{"compound": "Ga2MnSe2S2", "space_group": "P1, triclinic", "system": "at 300 K", "method": "DFT-r2SCAN", "median mean free path of heat-carrying phonons [nm]": 120, "median phonon group velocity (heat-carrying modes) [km s⁻¹]": 2.4, "median relaxation time τ of the heat carriers [ps]": 46}
{"compound": "K3BS3", "space_group": "P21/c, monoclinic", "system": "at 300 K", "method": "r2SCAN+rVV10", "median mean free path of heat-carrying phonons [nm]": 5.0, "median phonon group velocity (heat-carrying modes) [km s⁻¹]": 2.1, "median relaxation time τ of the heat carriers [ps]": 2.3}
{"compound": "GaZnPS", "space_group": "R3m, rhombohedral", "system": "at 600 K", "method": "DFT-r2SCAN", "median mean free path of heat-carrying phonons [nm]": 170, "median phonon group velocity (heat-carrying modes) [km s⁻¹]": 3.2, "median relaxation time τ of the heat carriers [ps]": 52}
{"compound": "beta′-NiLiPO4", "system": "at 600 K", "method": "r2SCAN+U", "median mean free path of heat-carrying phonons [nm]": 11, "median phonon group velocity (heat-carrying modes) [km s⁻¹]": 3.9, "median relaxation time τ of the heat carriers [ps]": 2.8}
{"compound": "Ba3MgTaNbO9", "space_group": "P3m1", "system": "at 600 K", "method": "DFT-r2SCAN", "median mean free path of heat-carrying phonons [nm]": 13, "median phonon group velocity (heat-carrying modes) [km s⁻¹]": 2.9, "median relaxation time τ of the heat carriers [ps]": 4.3}
{"compound": "YInP2O8", "space_group": "I-4m2, tetragonal", "system": "at 600 K", "method": "DFT-r2SCAN", "median mean free path of heat-carrying phonons [nm]": 11, "median phonon group velocity (heat-carrying modes) [km s⁻¹]": 3.5, "median relaxation time τ of the heat carriers [ps]": 2.9}
{"compound": "AlCd2AgO4", "space_group": "I-42m, tetragonal", "system": "at 300 K", "method": "DFT-r2SCAN", "median mean free path of heat-carrying phonons [nm]": 3.2, "median phonon group velocity (heat-carrying modes) [km s⁻¹]": 1.7, "median relaxation time τ of the heat carriers [ps]": 1.8}
{"compound": "laitakarite (Bi4Se3)", "space_group": "R-3m, rhombohedral", "system": "at 300 K", "method": "r2SCAN+rVV10", "median mean free path of heat-carrying phonons [nm]": 17, "median phonon group velocity (heat-carrying modes) [km s⁻¹]": 1.1, "median relaxation time τ of the heat carriers [ps]": 17}
{"compound": "Sr4Cu2O7", "space_group": "P21/c", "system": "at 300 K", "method": "DFT-r2SCAN", "median mean free path of heat-carrying phonons [nm]": 35, "median phonon group velocity (heat-carrying modes) [km s⁻¹]": 3.2, "median relaxation time τ of the heat carriers [ps]": 9.4}
{"compound": "FeH2P2O7", "space_group": "C2/c", "system": "at 600 K", "method": "r2SCAN+U", "median mean free path of heat-carrying phonons [nm]": 8.2, "median phonon group velocity (heat-carrying modes) [km s⁻¹]": 3.0}
{"compound": "ZnGaON", "space_group": "Pmc21", "system": "at 600 K", "method": "DFT-r2SCAN", "median mean free path of heat-carrying phonons [nm]": 100, "median phonon group velocity (heat-carrying modes) [km s⁻¹]": 3.3, "median relaxation time τ of the heat carriers [ps]": 22}
{"compound": "In2ZnSe4", "space_group": "I-4, tetragonal", "system": "at 600 K", "method": "r2SCAN+rVV10", "median mean free path of heat-carrying phonons [nm]": 32, "median phonon group velocity (heat-carrying modes) [km s⁻¹]": 1.8, "median relaxation time τ of the heat carriers [ps]": 17}
{"compound": "Zn4CsAs3", "space_group": "P4/mmm, tetragonal", "system": "at 300 K", "method": "DFT-r2SCAN", "median mean free path of heat-carrying phonons [nm]": 8.3, "median phonon group velocity (heat-carrying modes) [km s⁻¹]": 1.8, "median relaxation time τ of the heat carriers [ps]": 6.1}
{"compound": "WSc2O6", "space_group": "P42/mnm, tetragonal", "system": "at 600 K", "method": "DFT-r2SCAN", "median mean free path of heat-carrying phonons [nm]": 21, "median phonon group velocity (heat-carrying modes) [km s⁻¹]": 3.4, "median relaxation time τ of the heat carriers [ps]": 4.6}
{"compound": "MnMgY2O6", "space_group": "P21/c, monoclinic", "system": "at 300 K", "method": "r2SCAN+U", "median mean free path of heat-carrying phonons [nm]": 64, "median phonon group velocity (heat-carrying modes) [km s⁻¹]": 3.9, "median relaxation time τ of the heat carriers [ps]": 12}
{"compound": "NiMg6O8", "space_group": "Fm-3m, cubic", "system": "at 600 K", "method": "r2SCAN+U", "median mean free path of heat-carrying phonons [nm]": 17, "median phonon group velocity (heat-carrying modes) [km s⁻¹]": 5.1, "median relaxation time τ of the heat carriers [ps]": 3.3}